Computed values

compound  symmetry  theory  result
orthorhombic SrV2O6 (strontium metavanadate)  No. 21  r²SCAN  density of states effective mass for electrons 4.2 m₀; conduction-band effective DOS at 300 K 2.2e+20 cm^-3; energy offset of the second conduction band from the first 0.05 eV; effective mass of a hole (m*h) 7.0 m₀; effective hole mass for density of states calculations 5.5 m₀; valence-band effective DOS at 300 K 3.3e+20 cm^-3
LuGaO3  P63/mmc  r²SCAN  density of states effective mass for electrons 0.34 m₀; conduction-band effective DOS at 300 K 5e+18 cm^-3; energy offset of the second conduction band from the first 1.11 eV; effective mass of a hole (m*h) 1.4 m₀; effective hole mass for density of states calculations 2.1 m₀; valence-band effective DOS at 300 K 7.5e+19 cm^-3
monoclinic Cs3PmBi2Te6  No. 12  r²SCAN+rVV10  density of states effective mass for electrons 0.76 m₀; conduction-band effective DOS at 300 K 1.7e+19 cm^-3; energy offset of the second conduction band from the first 0.34 eV; effective mass of a hole (m*h) 1.2 m₀; effective hole mass for density of states calculations 4.0 m₀; valence-band effective DOS at 300 K 2e+20 cm^-3
monoclinic CuCrZrS4  No. 3  r²SCAN  density of states effective mass for electrons 1.6 m₀; conduction-band effective DOS at 300 K 4.9e+19 cm^-3; energy distance to the next-lowest conduction band with the same spin orientation 0.06 eV; effective mass of a hole (m*h) 1.3 m₀; effective hole mass for density of states calculations 2.0 m₀; valence-band effective DOS at 300 K 7.4e+19 cm^-3
monoclinic CuFe3(PO4)4  No. 6  r²SCAN+U  density of states effective mass for electrons 4.4 m₀; conduction-band effective DOS at 300 K 2.3e+20 cm^-3; energy distance to the next-lowest conduction band with the same spin orientation 0.02 eV; effective mass of a hole (m*h) 6.0 m₀; effective hole mass for density of states calculations 4.5 m₀; valence-band effective DOS at 300 K 2.4e+20 cm^-3
orthorhombic K3NbO2S2  No. 42  r²SCAN+rVV10  density of states effective mass for electrons 2.7 m₀; conduction-band effective DOS at 300 K 1.1e+20 cm^-3; energy offset of the second conduction band from the first 0.33 eV; effective mass of a hole (m*h) 1.4 m₀; effective hole mass for density of states calculations 2.2 m₀; valence-band effective DOS at 300 K 8.3e+19 cm^-3
LiNpF6  Fm-3m  r²SCAN  density of states effective mass for electrons 40 m₀; conduction-band effective DOS at 300 K 6.4e+21 cm^-3; energy distance to the next-lowest conduction band with the same spin orientation 0.00 eV; ΔE from CBM to opposite-spin CBM 0.48 eV; effective mass of a hole (m*h) 39 m₀; effective hole mass for density of states calculations 11 m₀
monoclinic TlGa2Cl8  No. 12  r²SCAN+rVV10  density of states effective mass for electrons 5.9 m₀; conduction-band effective DOS at 300 K 3.6e+20 cm^-3; energy distance to the next-lowest conduction band with the same spin orientation 3.40 eV; effective mass of a hole (m*h) 7.6 m₀; effective hole mass for density of states calculations 12 m₀; valence-band effective DOS at 300 K 9.9e+20 cm^-3
orthorhombic TiOF (titanium(III) oxyfluoride)  No. 59  r²SCAN+U+rVV10  density of states effective mass for electrons 3.6 m₀; conduction-band effective DOS at 300 K 1.7e+20 cm^-3; energy distance to the next-lowest conduction band with the same spin orientation 0.66 eV; effective mass of a hole (m*h) 10 m₀; effective hole mass for density of states calculations 18 m₀; valence-band effective DOS at 300 K 2e+21 cm^-3
triclinic Li6Mn2O7  No. 2  r²SCAN+U  density of states effective mass for electrons 9.0 m₀; conduction-band effective DOS at 300 K 6.8e+20 cm^-3; energy distance to the next-lowest conduction band with the same spin orientation 0.12 eV; effective mass of a hole (m*h) 5.1 m₀; effective hole mass for density of states calculations 7.1 m₀; valence-band effective DOS at 300 K 4.8e+20 cm^-3
orthorhombic Ca2ScGaSe5  No. 36  r²SCAN  density of states effective mass for electrons 0.72 m₀; conduction-band effective DOS at 300 K 1.5e+19 cm^-3; energy offset of the second conduction band from the first 0.10 eV; effective mass of a hole (m*h) 0.95 m₀; effective hole mass for density of states calculations 0.89 m₀; valence-band effective DOS at 300 K 2.1e+19 cm^-3
rhombohedral Li2MgZnCl6  No. 146  r²SCAN  density of states effective mass for electrons 0.61 m₀; conduction-band effective DOS at 300 K 1.2e+19 cm^-3; energy offset of the second conduction band from the first 2.64 eV; effective mass of a hole (m*h) 3.1 m₀; effective hole mass for density of states calculations 7.9 m₀; valence-band effective DOS at 300 K 5.6e+20 cm^-3
monoclinic K2LiTmCl6  No. 14  r²SCAN+rVV10  density of states effective mass for electrons 6.4 m₀; conduction-band effective DOS at 300 K 4.1e+20 cm^-3; energy offset of the second conduction band from the first 0.00 eV; effective mass of a hole (m*h) 5.1 m₀; effective hole mass for density of states calculations 12 m₀; valence-band effective DOS at 300 K 1.1e+21 cm^-3
BiSF  P63mc  r²SCAN  density of states effective mass for electrons 1.2 m₀; conduction-band effective DOS at 300 K 3.5e+19 cm^-3; energy offset of the second conduction band from the first 0.00 eV; effective mass of a hole (m*h) 0.82 m₀; effective hole mass for density of states calculations 2.9 m₀; valence-band effective DOS at 300 K 1.3e+20 cm^-3
orthorhombic KTl4I5  No. 71  r²SCAN+rVV10  density of states effective mass for electrons 1.1 m₀; conduction-band effective DOS at 300 K 3e+19 cm^-3; energy offset of the second conduction band from the first 0.13 eV; effective mass of a hole (m*h) 0.62 m₀; effective hole mass for density of states calculations 1.0 m₀; valence-band effective DOS at 300 K 2.5e+19 cm^-3
KAlP4O12  C2/m  r²SCAN  density of states effective mass for electrons 0.56 m₀; conduction-band effective DOS at 300 K 1e+19 cm^-3; energy offset of the second conduction band from the first 1.41 eV; effective mass of a hole (m*h) 11 m₀; effective hole mass for density of states calculations 7.5 m₀; valence-band effective DOS at 300 K 5.2e+20 cm^-3
ScAl2CON  R-3m  r²SCAN  density of states effective mass for electrons 3.2 m₀; conduction-band effective DOS at 300 K 1.4e+20 cm^-3; energy offset of the second conduction band from the first 0.12 eV; effective mass of a hole (m*h) 0.59 m₀; effective hole mass for density of states calculations 1.7 m₀; valence-band effective DOS at 300 K 5.6e+19 cm^-3
triclinic EuHP4O12  No. 2  r²SCAN  density of states effective mass for electrons 12 m₀; conduction-band effective DOS at 300 K 1.1e+21 cm^-3; energy distance to the next-lowest conduction band with the same spin orientation 0.00 eV; ΔE from CBM to opposite-spin CBM 3.80 eV; effective hole mass for density of states calculations 15 m₀; valence-band effective DOS at 300 K 1.5e+21 cm^-3
La2PbAt2  P-3m1  r²SCAN+rVV10  density of states effective mass for electrons 1.1 m₀; conduction-band effective DOS at 300 K 3e+19 cm^-3; energy offset of the second conduction band from the first 1.25 eV; effective mass of a hole (m*h) 1.5 m₀; effective hole mass for density of states calculations 2.7 m₀; valence-band effective DOS at 300 K 1.1e+20 cm^-3
monoclinic C12H18CdN2O6  No. 15  r²SCAN+rVV10  density of states effective mass for electrons 12 m₀; conduction-band effective DOS at 300 K 1.1e+21 cm^-3; energy offset of the second conduction band from the first 0.03 eV; effective hole mass for density of states calculations 24 m₀; valence-band effective DOS at 300 K 2.9e+21 cm^-3; energy spacing of the two uppermost valence bands 0.00 eV
orthorhombic NaIO2F2  No. 63  r²SCAN  density of states effective mass for electrons 6.4 m₀; conduction-band effective DOS at 300 K 4e+20 cm^-3; energy offset of the second conduction band from the first 0.18 eV; effective mass of a hole (m*h) 2.9 m₀; effective hole mass for density of states calculations 15 m₀; valence-band effective DOS at 300 K 1.5e+21 cm^-3
orthorhombic Sr2ZnSe3  No. 62  r²SCAN+rVV10  density of states effective mass for electrons 0.61 m₀; conduction-band effective DOS at 300 K 1.2e+19 cm^-3; energy offset of the second conduction band from the first 0.00 eV; effective mass of a hole (m*h) 1.1 m₀; effective hole mass for density of states calculations 1.3 m₀; valence-band effective DOS at 300 K 3.9e+19 cm^-3
ZnScInS4  Imma  r²SCAN  density of states effective mass for electrons 0.51 m₀; conduction-band effective DOS at 300 K 9.2e+18 cm^-3; energy offset of the second conduction band from the first 0.16 eV; effective mass of a hole (m*h) 0.74 m₀; effective hole mass for density of states calculations 1.5 m₀; valence-band effective DOS at 300 K 4.7e+19 cm^-3
monoclinic LaMoO4Cl (lanthanum chloromolybdate)  No. 12  r²SCAN  density of states effective mass for electrons 1.7 m₀; conduction-band effective DOS at 300 K 5.4e+19 cm^-3; energy offset of the second conduction band from the first 0.22 eV; effective mass of a hole (m*h) 2.2 m₀; effective hole mass for density of states calculations 9.9 m₀; valence-band effective DOS at 300 K 7.9e+20 cm^-3